orthorhombic Sr<sub>4</sub>IrSn<sub>8</sub> [Pmm2] / r2SCAN meta-GGA / unit cell volume: 390.3 Å³ / number of atoms in the cell: 13
Ga2NP [P3m1] / DFT (PBEsol) / unit cell volume: 62.07 Å³ / number of atoms in the cell: 4
tetragonal Hf<sub>2</sub>ZrTiO<sub>8</sub> [I-42m] / DFT (PBE) / unit cell volume (24 atoms): 266.9 Å³
orthorhombic WAg [Cmmm] / PET-OMAD-S (machine-learned potential) / unit cell volume: 64.02 Å³ / number of formula units Z: 2 / volume per atom: 16.01 Å³